Simulation summary

Compound  Symmetry  Functional  Result
cubic boron monophosphide  -  PBE+D3(BJ)  unit-cell volume (Z = 4) 90.83 Å³
double perovskite Rb₂AgSbCl₆  -  r²SCAN  cell volume (40 atoms) 1196 Å³
CrAs2  Pnn2  r²SCAN  volume of the conventional unit cell (Z = 2) 106.4 Å³
monoclinic TaNbP₂  Pc  PET-MAD-S 1.6 (machine-learned potential)  volume of the unit cell 126.9 Å³; number of formula units Z 2
SnSiO4  P21/c  TPSS  volume of the unit cell (12 atoms) 119.2 Å³
orthorhombic MgHf₃Zn₂Al₁₈  Pmm2  r²SCAN  conventional cell volume (24 atoms) 395.0 Å³
tetragonal Ba₄BiTe₂I  I4/mmm  mBEEF  unit cell volume (Z = 2) 734.6 Å³
KB3S5  P1  PBEsol  unit cell volume (Z = 1) 183.4 Å³
MoTiSi2  R-3m  PET-OMat-S (machine-learned potential)  cell volume (hexagonal axes) 191.9 Å³; number of formula units Z 3
tetragonal Zn₃P₂S₈  P4̄n2  r2SCAN+D4  cell volume V 546.8 Å³; number of formula units Z 2
tetragonal Zr₂Ta₃C₅  I4/mmm  MACE-MPA-0 (machine-learned potential)  unit cell volume (Z = 2) 237.7 Å³; volume per atom 11.88 Å³
MnHClF2  P21/m  r2SCAN+U+rVV10  volume of the unit cell 133.2 Å³; number of formula units Z 2; volume per atom 13.32 Å³
cubic perovskite BaMoO3  Pm-3m  r²SCAN  volume of the unit cell (Z = 1) 65.87 Å³; volume per atom 13.17 Å³
monoclinic V₂Al₃  C2/m  optB86b-vdW  unit cell volume (10 atoms) 144.4 Å³
rhombohedral NaZnSeH  R3̄m  PBEsol  unit cell volume (hexagonal axes, 24 atoms) 431.9 Å³
monoclinic Ga₅As₃Sb₂  C2  PBE  unit cell volume 522.5 Å³; number of formula units Z 2